Simulation summary

Q: What does r2SCAN meta-GGA give for MnFe5Co6 in Immm?
A: The compression modulus is 200 GPa.